{"formula": "triclinic C10H8ClN3O2", "sg": "P-1, no. 2", "xc": "HSE06 hybrid DFT", "calculated energy band gap [eV]": 2.60}
{"formula": "triclinic C14H7N4O12Rb", "sg": "P-1, no. 2", "xc": "HSE06 hybrid DFT", "calculated energy band gap [eV]": 3.59}
{"formula": "Y3CuSnS7", "sg": "P63", "case": "+2% biaxial strain in the (0001) plane", "xc": "r2SCAN meta-GGA", "calculated energy band gap [eV]": 2.03}
{"formula": "trigonal Cm2GeBr2", "sg": "P-3m1, no. 164", "xc": "HSE06 hybrid DFT", "calculated energy band gap [eV]": 0.53}
{"formula": "stannite Cu2HgSiTe4", "xc": "r2SCAN+rVV10", "calculated energy band gap [eV]": 0.30}
{"formula": "Ba4Hf3S10", "sg": "I4/mmm", "xc": "HSE06 hybrid DFT", "calculated energy band gap [eV]": 1.44}
{"formula": "rhombohedral Li6O6Pu", "sg": "R-3m, no. 166", "xc": "HSE06 hybrid DFT", "calculated energy band gap [eV]": 2.90}
{"formula": "tetragonal Ca5Zn3", "sg": "P4/mmm, no. 123", "xc": "r2SCAN meta-GGA", "calculated energy band gap [eV]": 0.00}